Simulation summary

BaIn2SnO6 (R3) by DFT (r2SCAN) => conventional cell volume (hexagonal axes) 422.7 Å³, number of atoms in the cell 30, volume per atom 14.09 Å³
ZrTaCN (P4/mmm) by MACE-MPA-0 (machine-learned potential) => conventional cell volume (Z = 1) 46.49 Å³, volume per atom 11.62 Å³
Zr4H (Pm-3m) by DFT (r2SCAN) => conventional cell volume (Z = 1) 94.50 Å³, volume per atom 18.90 Å³
B2 CoFe (Pm-3m) by DFT-PBEsol => conventional cell volume (Z = 1) 22.00 Å³, volume per atom 11.00 Å³
Pt2O3 (Cmmm) by DFT (r2SCAN) => conventional cell volume (Z = 4) 235.8 Å³, volume per atom 11.79 Å³
Ag2Ga2S3Se (C2) by GAM => conventional cell volume 386.9 Å³, number of formula units Z 2, volume per atom 24.18 Å³
Pt5Cu (Amm2) by DFT-PBEsol => conventional cell volume 174.9 Å³, number of atoms in the cell 12
RuRhNiIr (Cmm2) by PET-OMat-S (machine-learned potential) => conventional cell volume 110.4 Å³, number of atoms in the cell 8, volume per atom 13.80 Å³
CdNpCl6 (C2/m) by r²SCAN+rVV10 => conventional cell volume (Z = 2) 439.2 Å³
Lu9Al3O2 (P-3m1) by DFT-PBEsol => conventional cell volume (14 atoms) 287.6 Å³
BaRh2Si (R-3m) by hybrid DFT (HSE06) => conventional cell volume (hexagonal axes, Z = 3) 253.8 Å³
Ba3InAs3 (Pnma) by r²SCAN+rVV10 => conventional cell volume 931.8 Å³, number of formula units Z 4
Mg2NiO3 (P-3m1) by rigid-ion Morse (force field) => conventional cell volume 56.48 Å³, number of atoms in the cell 6
MgCr4S8 (R-3m) by DFT (r2SCAN) => conventional cell volume (hexagonal axes) 713.3 Å³, number of formula units Z 3, volume per atom 18.29 Å³
Ga2PAs (Pmn21) by PBE+D3(BJ) => conventional cell volume 174.8 Å³, number of formula units Z 2, volume per atom 21.86 Å³
HfIrSb (P-42m) by PET-OMat-S (machine-learned potential) => conventional cell volume 260.5 Å³, number of atoms in the cell 12